{"compound": "monoclinic LiTeO2Cl", "space_group": "#11", "method": "r2SCAN+rVV10", "cell volume V (10 atoms) [Å³]": 169.8}
{"compound": "cubic EuC10", "space_group": "#204", "method": "r2SCAN meta-GGA", "unit-cell volume [Å³]": 1302, "number of formula units Z": 12}
{"compound": "hexagonal PtRu9", "space_group": "#187", "method": "DFT (PBEsol)", "unit cell volume (Z = 1) [Å³]": 134.9, "volume per atom [Å³]": 13.49}
{"compound": "hexagonal GaNiLa", "space_group": "#187", "method": "AM05", "conventional cell volume [Å³]": 61.53, "number of atoms in the cell": 3, "volume per atom [Å³]": 20.51}
{"compound": "SnGe2N4", "space_group": "R3m", "method": "PET-MAD-S 1.6 (machine-learned potential)", "unit cell volume (hexagonal axes, 42 atoms) [Å³]": 462.8}
{"compound": "W3Co2Al3", "space_group": "P-62m", "method": "PET-OMat-S (machine-learned potential)", "volume of the conventional unit cell (Z = 1) [Å³]": 116.5, "volume per atom [Å³]": 14.57}
{"compound": "α-AlF3", "space_group": "R-3c", "method": "PET-OMat-S (machine-learned potential)", "unit cell volume (hexagonal axes) [Å³]": 277.8, "number of formula units Z": 6}
{"compound": "tetragonal Sn2AuBaGe", "space_group": "#107", "method": "HISS", "unit-cell volume (Z = 2) [Å³]": 260.5}
{"compound": "rhombohedral PdNiTe2", "space_group": "#160", "method": "r2SCAN meta-GGA", "unit cell volume (hexagonal axes) [Å³]": 262.6, "number of formula units Z": 3, "volume per atom [Å³]": 21.88}
{"compound": "Sc3MoO6", "space_group": "Ia-3", "method": "HSE06 hybrid DFT", "cell volume V (80 atoms) [Å³]": 950.4}
{"compound": "BaSn2AsN", "space_group": "P-1", "method": "r2SCAN meta-GGA", "volume of the unit cell [Å³]": 2688, "number of formula units Z": 16}
{"compound": "tetragonal MoCu2Te4", "space_group": "#121", "method": "rev-vdW-DF2", "conventional cell volume [Å³]": 382.1, "number of formula units Z": 2}